DFT results

Crystal  Space group  Case  Theory  n-type Seebeck coefficient S (CRTA, n = 10²⁰ cm⁻³, T = 600 K) [uV/K]  Electron conductivity effective mass m*_c (n = 10²⁰ cm⁻³, T = 600 K) [m₀]  Complexity factor (n-type, 10²⁰ carriers/cm³, 600 K)  Maximum n-type power factor at 600 K (τ = 10 fs) [μW/(cm K²)]  Best-axis power factor S²σ at optimal electron doping at 600 K for a relaxation time of 10 fs [μW/(cm K²)]  n-type PF_best/PF_worst at 600 K and the optimal doping for the best axis
KNa2Cu3As2  R-3m, no. 166  temperature: 600, bands: hse06, doping: 20  Boltzmann transport at a constant relaxation time (r2SCAN's bands fitted to HSE06's, with spin-orbit coupling)  -224  0.33  7.5  48.5  66.6  5.4